DFT (r2SCAN) run on Ge2Sc6SeTe3 in C2/m finished: energy above the convex hull = 8 meV/atom, cohesion energy = 4.78 eV per atom, DOS at EF = 0.40 per eV per atom, unrenormalized Sommerfeld coefficient γ0 = 11.4 mJ/(mol K²), crystallographic density Dx = 5.24 g cm⁻³, heat of formation with spin-orbit effects included = -1.335 eV per atom
r²SCAN, quasi-harmonic to first order, at constant pressure, with the electrons' part, if any run on Ga4HfMg3Ni8 in Pm-3m finished: r2SCAN isobaric heat capacity at 300 K = 389 J/(mol K)
r²SCAN, harmonic, at constant volume run on Al16Co3Sc4 in P4/mmm finished: harmonic heat capacity CV at 298 K (r2SCAN) = 501 J/(mol K)
DFT (r2SCAN) run on CoTi2W in P4/mmm finished: energy above the convex hull = 79 meV/atom, cohesion energy = 5.67 eV per atom, DOS at EF = 0.67 per eV per atom, unrenormalized Sommerfeld coefficient γ0 = 6.32 mJ/(mol K²), crystallographic density Dx = 9.60 g cm⁻³, heat of formation with spin-orbit effects included = -0.147 eV per atom
r²SCAN+U run on FeO6PdSr2 in R-3 finished: energy above the convex hull = 37 meV/atom, DOS at EF = 0.45 per eV per atom, unrenormalized Sommerfeld coefficient γ0 = 10.6 mJ/(mol K²), crystallographic density Dx = 5.97 g cm⁻³
DFT (r2SCAN) run on Ta4Fe2C in Fd-3m finished: energy above the convex hull = 29 meV/atom, cohesion energy = 7.29 eV per atom, DOS at EF = 0.55 per eV per atom, unrenormalized Sommerfeld coefficient γ0 = 9.03 mJ/(mol K²), crystallographic density Dx = 14.11 g cm⁻³, heat of formation with spin-orbit effects included = -0.333 eV per atom
PBEsol+DMFT run on N4NbTa3 in Pmm2 finished: γel = 0.592 mJ/(mol K²)
DFT (r2SCAN) run on Ni6SiY12 in Im-3 finished: energy above the convex hull = 29 meV/atom, cohesion energy = 4.64 eV per atom, DOS at EF = 0.90 per eV per atom, unrenormalized Sommerfeld coefficient γ0 = 40.3 mJ/(mol K²), crystallographic density Dx = 5.34 g cm⁻³